DFT results

[r2SCAN] Cs3CuNiO5 [C2/m]: total magnetic moment = 0.00 μB/formula unit
[r2SCAN] ZrUS2Se2 [Pmn21] (remark: another spin order may be lower): total magnetic moment = 2.00 μB/formula unit
[r2SCANh] trigonal Tl3InSb2Te2Se4 [No. 164]: total magnetic moment = 0.00 μB/formula unit
[r2SCAN] rhombohedral KYMg17 [No. 160]: total magnetic moment = 0.00 μB/formula unit
[r2SCAN+rVV10] Na3CoF6 [P21/c]: total magnetic moment = 0.00 μB/formula unit
[r2SCAN] monoclinic BaMnTaN3 [No. 9]: total magnetic moment = 0.00 μB/formula unit
[PBEsol] orthorhombic Fe3Co4PtPd4 [No. 25] (remark: another spin order may be lower): total magnetic moment = 17.13 μB/formula unit
[TM] tetragonal ScMnPt2 [No. 139]: total magnetic moment = 4.37 μB/formula unit
[r2SCAN+rVV10] monoclinic Mn2PN3 [No. 9]: total magnetic moment = 0.00 μB/formula unit
[r2SCAN] tetragonal LuNiF6 [No. 132] (remark: another spin order may be lower): total magnetic moment = 3.00 μB/formula unit
[r2SCAN+rVV10] rhombohedral ThOCl2 [No. 160]: total magnetic moment = 0.00 μB/formula unit
[r2SCAN] trigonal WMo2O8 [No. 164]: total magnetic moment = 0.00 μB/formula unit
[r2SCAN+rVV10] trigonal Zr6TlB10Bi [No. 156]: total magnetic moment = 0.00 μB/formula unit
[r2SCAN+rVV10] Bi3O2S2Cl [P4/nmm]: total magnetic moment = 0.00 μB/formula unit
[r2SCAN] hexagonal Hf2BBi [No. 194]: total magnetic moment = 0.00 μB/formula unit
[HSE06] RuNi3Cu2 [P3m1] (remark: another spin order may be lower): total magnetic moment = 3.19 μB/formula unit
[r2SCAN+rVV10] SrCaPt [F-43m]: total magnetic moment = 0.00 μB/formula unit
[r2SCAN+rVV10] triclinic CsVS2 [No. 2]: total magnetic moment = 0.00 μB/formula unit
[PBE] trigonal Hf2Ir2Sn [No. 164]: total magnetic moment = 0.00 μB/formula unit
[r2SCAN] Hf(CN2)2 [I4/mmm]: total magnetic moment = 0.00 μB/formula unit
[r2SCAN+rVV10] orthorhombic Re2O5(SO4)2 [No. 57]: total magnetic moment = 0.00 μB/formula unit
[r2SCAN+U] rhombohedral FrMnF3 [No. 166]: total magnetic moment = 0.00 μB/formula unit
[r2SCAN] orthorhombic Y3Co3Sb4 [No. 43]: total magnetic moment = 0.00 μB/formula unit
[r2SCAN] trigonal BaThAt6 [No. 163]: total magnetic moment = 0.00 μB/formula unit